Within DFT-r2SCAN, F7Sr2Y in I4 is found to have a cell volume V of 1390 Å³, a number of formula units Z of 10 and a volume per atom of 13.90 Å³.
Within DFT-PBEsol, potassium nitrite in Cm is found to have a unit cell volume of 146.3 Å³, a number of atoms in the cell of 8 and a volume per atom of 18.29 Å³.
K2SeS in P63mc was studied in DFT-r2SCAN, where its volume of the conventional unit cell equals 256.5 Å³ and its number of atoms in the cell equals 8.
AlInO6Te in P312 was studied in DFT-HSE06, where its unit cell volume equals 94.14 Å³ and its number of atoms in the cell equals 9.
Within r²SCAN+rVV10, Se8SnTa2W in P3m1 is found to have a unit cell volume of 272.3 Å³ and a number of atoms in the cell of 12.
1T-palladium disulfide was studied in rVV10, where its volume of the conventional unit cell (3 atoms) equals 54.86 Å³.
MoO3Y in Pnma was studied in DFT-r2SCAN, where its volume of the unit cell equals 242.8 Å³ and its number of formula units Z equals 4.
Within DFT-PBE, Ca2NbO6Ti in P4/mmm is found to have a unit cell volume of 124.1 Å³, a number of formula units Z of 1 and a volume per atom of 12.41 Å³.